r²SCAN run on Ca3Pd7B2 (space group R-3m) finished: total magnetic moment per formula unit = 0.00 μB
r²SCAN run on β-UO₂(SO₄) finished: total magnetic moment per formula unit = 0.00 μB
HISS run on SrCr2O5 (space group P21/m) finished: total magnetic moment per formula unit = 0.00 μB
r²SCAN run on Sr₂TiPt₄Sn₃ (space group #115) finished: total magnetic moment per formula unit = 0.00 μB
HSE06 run on MgBeF₄ (space group #141) finished: total magnetic moment per formula unit = 0.00 μB
optB86b-vdW run on CF₄ (space group #217) finished: total magnetic moment per formula unit = 0.00 μB
r²SCAN run on K2BiAuO4 (space group C2/m) finished: total magnetic moment per formula unit = 0.00 μB
r²SCAN run on Ti₃Ni₄Ga₂ (space group #166) finished: total magnetic moment per formula unit = 0.00 μB
r²SCAN+rVV10 run on NbTeI (space group #12) finished: total magnetic moment per formula unit = 0.00 μB
r²SCAN run on Gd6MoO12 (space group R-3) finished: total magnetic moment per formula unit = 0.00 μB
r²SCAN+U+rVV10 run on Co(BF₄)₂ (space group #15) finished: total magnetic moment per formula unit = 3.00 μB
PBE+U run on SrCuCrF₆ (space group #163) finished: total magnetic moment per formula unit = 3.00 μB
r²SCAN run on Hf₈C₂O (space group #12) finished: total magnetic moment per formula unit = 0.00 μB
r²SCAN+U run on Ti₂O₂Te (space group #137) finished: total magnetic moment per formula unit = 2.0 μB
r²SCAN run on D8m W₅Si₃ finished: total magnetic moment per formula unit = 0.00 μB
r²SCAN run on KCuCdTe₂ (space group #62) finished: total magnetic moment per formula unit = 0.00 μB